{"formula": "antifluorite Na2S", "sg": "Fm-3m", "case": "at 8 GPa", "xc": "DFT-PBE", "remark": "doubtful", "harmonic mean of the directional hole effective masses [m_e]": 0.993}
{"formula": "GaInScN3", "sg": "P3m1", "case": "-1.6% (10-10) biaxial strain", "xc": "SCAN", "remark": "doubtful", "harmonic mean of the directional hole effective masses [m_e]": 0.661}